DFT results

- defect chalcopyrite HgAl2Te4, (100) slab, Te-terminated, with a half layer of Te and HgAl2 beneath, from the bulk band edges: r²SCAN+rVV10 surface electron affinity (EA) 4.5 eV
- MgHg2Te3 (Cc, monoclinic), (010) slab, 13.7 Å film: GGA-PBEsol surface electron affinity (EA) 4.3 eV
- Ca6ZrSe8 (Fm-3m), (100) surface, ending in Se over Ca4Se2, from the bulk band edges: r²SCAN+rVV10 surface electron affinity (EA) 3.1 eV
- AgAuS4 (P2/c, monoclinic), (010) slab, Ag-terminated, with 2 S beneath, from the bulk band edges: HSE surface electron affinity (EA) 4.2 eV
- ScCoH3 (Cmcm, orthorhombic), (100) slab, 6.9 Å film: r²SCAN surface electron affinity (EA) 3.1 eV
- Sr2GaWO6 (P21/c, monoclinic), (10-2) slab, terminated by a half layer of Ga, with O beneath, from the bulk band edges: HSE surface electron affinity (EA) 2.4 eV
- scheelite CaWO4, (112) slab, O-terminated, with O beneath, from the bulk band edges: r²SCAN surface electron affinity (EA) 3.3 eV
- Ba2NiF6 (I4/mmm), (001) surface, ending in NiF2 over F, from the bulk band edges: r²SCAN+U surface electron affinity (EA) 1.6 eV
- C10H8CdClN3O2 (P-1, triclinic), (010) slab, Cl-terminated, with 2 H beneath, from the bulk band edges: HSE surface electron affinity (EA) 3.3 eV
- orthorhombic LaScO3, (010) slab, terminated by a half layer of LaO, with O beneath, from the bulk band edges: r²SCAN surface electron affinity (EA) 0.1 eV